Calculated properties

Task: estimate the r²SCAN result for La2Y3Ru2 (space group C2/m).
Answer: mean atomic volume 28.1 Å^3/atom

Task: estimate the GGA-PBEsol result for BaRuIrGe2 (space group I-4m2) (remark: without LO-TO splitting).
Answer: highest optical phonon frequency at Γ 272 cm-1

Q: What does TM give for TiZr2Rh4Zn (space group R-3m)?
A: The computed energy band gap is 0.00 eV.

Task: estimate the r²SCAN result for Sn2Zr3HfN2 (space group P3m1).
Answer: modulus of rigidity 79.8 GPa, Young's modulus E 203 GPa, Poisson's coefficient ν 0.28, density 8.70 g cm⁻³, bulk modulus B 150 GPa and universal anisotropy index A^U 0.13